{"compound": "tetragonal CuIn3As2Se2", "space_group": "P-4m2, #115", "method": "PET-OMAD-S (machine-learned potential)", "cell volume [Å³]": 209.1, "number of formula units Z": 1, "volume per atom [Å³]": 26.14}
{"compound": "trigonal Cs2LiCrF6", "space_group": "P-3m1, #164", "method": "MS-B86bl", "unit cell volume [Å³]": 190.3, "number of formula units Z": 1}
{"compound": "tetragonal ordered In0.5Al0.5AsN2", "space_group": "P-4m2, #115", "method": "PET-OMat-S (machine-learned potential)", "unit cell volume [Å³]": 111.6, "number of atoms in the cell": 8}
{"compound": "tetragonal TiAu2Ga", "space_group": "P4/mmm, #123", "method": "r2SCAN meta-GGA", "unit cell volume (4 atoms) [Å³]": 67.63}
{"compound": "monoclinic ordered Si0.5Ge0.375Sn0.125", "space_group": "Pm, #6", "method": "HSEsol+SOC", "unit cell volume (8 atoms) [Å³]": 178.1, "volume per atom [Å³]": 22.26}
{"compound": "SrIrPtAl2", "space_group": "P4/nmm", "method": "r2SCAN meta-GGA", "volume of the unit cell [Å³]": 193.4, "number of atoms in the cell": 10}
{"compound": "tetragonal MnAu2", "space_group": "I4/mmm, #139", "method": "WC", "cell volume V [Å³]": 97.71, "number of atoms in the cell": 6}
{"compound": "tetragonal ordered ZnS0.5Se0.5", "space_group": "P-4m2, #115", "method": "MACE-MPA-0 (machine-learned potential)", "volume of the conventional unit cell (4 atoms) [Å³]": 87.72, "volume per atom [Å³]": 21.93}
{"compound": "tetragonal Mn4Rh3Te4", "space_group": "I-42m, #121", "method": "r2SCAN+rVV10", "unit cell volume [Å³]": 442.0, "number of atoms in the cell": 22, "volume per atom [Å³]": 20.09}
{"compound": "Cu2Sb-type MnAlGe", "space_group": "P4/nmm", "method": "SevenNet-l3i5 (machine-learned potential)", "unit cell volume (6 atoms) [Å³]": 89.62, "volume per atom [Å³]": 14.94}
{"compound": "monoclinic Ag2Ga2S3Se", "space_group": "C2, #5", "method": "HSE06 hybrid DFT", "unit cell volume [Å³]": 360.8, "number of formula units Z": 2}
{"compound": "MnFe3Al2", "space_group": "Cmmm", "method": "DFT (PBEsol)", "unit cell volume (12 atoms) [Å³]": 134.1, "volume per atom [Å³]": 11.18}